Formula, Space group, Case, Theory, Remark, Result
GdV0.25Cr0.75O3, Pnma, random alloy, r2SCAN+U, -, average vanadium–oxygen nearest-neighbour (NN) separation 2.01 Å; average chromium–oxygen nearest-neighbour (NN) separation 1.99 Å
orthorhombic RbLiPu2S4, #63, -, r2SCAN, -, centroid of the occupied S 3p PDOS (E_VBM = 0) -3.06 eV
tetragonal Y4ThN4, #87, -, "Eliashberg theory (on r2SCAN's linear response, with PBEsol's spin-orbit correction)", -, "Sommerfeld constant from r2SCAN with any spin-orbit coupling correction included 13.18 mJ/(mol K²); anisotropic Eliashberg Tc (r2SCAN, with any spin-orbit correction) 1.6 K; electron-phonon coupling parameter λel-ph 0.43; Tc (iso. Eliashberg, r2SCAN, incl. any SOC correction) 0.8 K; intrinsic London penetration depth from r²SCAN, with any correction for spin-orbit coupling 68 nm; intrinsic coherence length ξ0 (r²SCAN, SOC-corrected where applicable) 523 nm"
rhombohedral Sc2VMoO6, #146, -, r2SCAN+U, -, one-dimensional rms displacement of Sc atoms at 0 K 0.040 Å; one-dimensional rms displacement of V atoms at 0 K 0.037 Å; one-dimensional rms displacement of Mo atoms at 0 K 0.031 Å; one-dimensional rms displacement of O atoms at 0 K 0.053 Å
SrRuO3 (100) [Pnma]/GaN (110) [F-43m] Schottky contact, -, -, r2SCAN+rVV10 with HSE06 band edges, this method failed a lab check: a barrier's change between two metals on one substrate, Schottky barrier Φn 1.71 eV; Schottky barrier Φp 1.30 eV
tetragonal C16H24AgKN4O12, #87, mobile holes (h⁺), r2SCAN+SOC, "The holes are so heavy that they may hop rather than move in bands, which the calculation assumes", "S (900 K, doping 1e+18 cm⁻³) 780 μV K⁻¹; S (900 K, doping 1e+19 cm⁻³) 582 μV K⁻¹; S (900 K, doping 1e+20 cm⁻³) 383 μV K⁻¹; S (900 K, doping 1e+21 cm⁻³) 190 μV K⁻¹"
tetragonal Cu2MnHfS4, #121, (010) in-plane biaxial strain of +1%, PET-OMat-S (machine-learned potential), -, "energy difference ΔE with respect to the unstrained lattice 1.287 meV atom⁻¹; average in-plane normal stress (+ tensile, − compressive) 1.016 GPa"
orthorhombic Rb5GeP3, #62, -, HSE06, -, theoretical min. direct gap 1.63 eV; theoretical SOC-corrected band gap 1.46 eV